Computed values

r2SCAN run on YAlS₃ [Pnma], T = 300 K finished: median phonon MFP for thermal transport = 15 nm, median velocity of the phonons responsible for heat conduction = 2.9 km s⁻¹, thermal-conductivity-weighted median phonon lifetime = 4.8 ps